At the r2SCAN level, tetragonal Al$_{2}$NbTa$_{2}$ (space group P4/mbm, #127) shows a R at λ = 450 nm of 49 %, a R at λ = 550 nm of 49 %, a R at λ = 633 nm of 48 % and a R at λ = 650 nm of 49 %.

According to r²SCAN+D3(BJ), a neutral In vacancy (site 2 of 7) in In7P3As4 (space group R3m) (42-atom cell) has a total magnetization of the cell of 0.944 μB and a largest local magnetic moment (spin contribution) of 0.455 μB.

According to r2SCAN, orthorhombic In$_{4}$PdLa (space group Cmcm, #63) has an average volume of lanthanum atoms by Bader partitioning of 24.4 Å3, an average volume of palladium atoms by Bader partitioning of 22.0 Å3 and an average volume of indium atoms by Bader partitioning of 24.6 Å3.

At the HSE06 + spin-orbit coupling level, InAlSb2 (space group I-42d) shows a thermopower S (undoped, a direction, 600 K) of -558 uV/K, a thermopower S (undoped, a direction, 900 K) of -376 uV/K, an undoped c-axis Seebeck coefficient at 600 K of -512 uV/K and an undoped c-axis Seebeck coefficient at 900 K of -311 uV/K.

At the rev-vdW-DF2 level, PoAsBr (space group P3m1) shows a min. optical phonon freq. at Γ (imag. as negative) of 67.21 1/cm.

According to r²SCAN with HSE06 band edges, W on CdSe(000-1) (remark: this method failed a lab check: a barrier's change between two contacts on one III–V crystal; this method failed a lab check: a barrier's change between two nitrides or other such compounds on Si or Ge) has a φ$_{Bn}$ of 0.466 eV and a φ$_{Bp}$ of 0.948 eV.

According to PBEsol, rhombohedral In$_{8}$NAs$_{4}$Sb$_{3}$ (space group R3m, #160) has a formation energy per atom of 0.00 eV/atom.

According to r2SCAN, tetragonal Sn$_{3}$Pd$_{12}$Ti (space group P4/mmm, #123) has a closest Pd–Pd contact distance of 2.73 angstrom, a Ti–Pd nearest-neighbor distance of 2.73 angstrom and a Pd–Sn nearest-neighbor distance of 2.81 angstrom.

According to r2SCAN, orthorhombic CuCaBaGe$_{2}$Si (space group Fmmm, #69) has a mean imaginary part of the interband dielectric function from 800 to 2500 nm of 14.

At the r2SCAN level, Pb6HfO8 (space group Fm-3m) shows a volume of 18.0 A^3/atom.

According to r2SCAN, triclinic Zr$_{3}$Gd$_{4}$O$_{12}$ (space group P1, #1) has a 5d orbital population per Gd atom (occupied states) of 1.2, a mean energy of the filled gadolinium 5d states measured from the valence band edge of -2.45 eV, a 4f orbital population per Gd atom (occupied states) of 7.1, a mean energy of the filled gadolinium 4f states measured from the valence band edge of -1.90 eV, a 4d orbital population per Zr atom (occupied states) of 1.7 and a mean energy of the filled zirconium 4d states measured from the valence band edge of -2.91 eV.

At the r2SCAN level, AgTeF5 (space group C2/c) shows an electron effective mass for density of states calculations of 6.2 mₑ, an effective density of states in the conduction band at room temperature of 3.9e+20 cm⁻³, a CB1–CB2 separation of 1.39 eV, a hole eff. mass of 0.96 mₑ, a hole DOS effective mass of 1.8 mₑ and a N$_{V}$ (300 K) of 6.1e+19 cm⁻³.